crystal & symmetry & method & intraband plasma frequency [eV] & root-mean-square Fermi velocity [×10⁵ m/s] & electrical resistivity times electron MFP [×10⁻¹⁶ Ω m²] & ωp,min [eV] & highest plasma frequency ωp in any direction [eV] & product of resistivity and electron mean free path along the most favourable axis [×10⁻¹⁶ Ω m²] \\
\hline
BiSn₄Se₅ & I4 & r2SCAN+rVV10 & 3.14 & 6.05 & 32.5 & 2.40 & 4.25 & 20.7 \\